TiFe2Co2Au (Imm2) by PBEsol (remark: doubtful; another spin order may be lower) -> net magnetic moment 5.9 μB per formula unit
LaMn3Rh4O12 (R-3) by HSE06 -> net magnetic moment 0.00 μB per formula unit
MnPd4Zn3 (Pmmm) by r2SCAN+SOC -> net magnetic moment 4.68 μB per formula unit
B1 chromium nitride by RPBE (remark: not the ground state) -> net magnetic moment 2.66 μB per formula unit
Mn1 O6 Sr2 Te1 (I4/m, No. 87) by PW91+U (remark: not the ground state) -> net magnetic moment 5.0 μB per formula unit
Dy4 La2 O9 (Cm, No. 8) by r2SCAN (remark: 4f moments left out) -> net magnetic moment 0.00 μB per formula unit
Br3 In1 Sn1 (R-3, No. 148) by optB86b-vdW -> net magnetic moment 0.00 μB per formula unit
Ce3GeO8 (I-42m) by r2SCAN -> net magnetic moment 0.00 μB per formula unit